Calculated properties

According to PBEsol+DMFT, Mo2WMn6Pt3 in C2/m has a Sommerfeld constant of 88.90 mJ/(mol K²).

At the PBEsol+DMFT level, LuRu2Si2Y in P4mm shows a Sommerfeld constant of 8.556 mJ/(mol K²).